First-principles data

## KCuTe (#194)
HSEsol results
unit-cell volume: 168.4 Å³
number of formula units Z: 2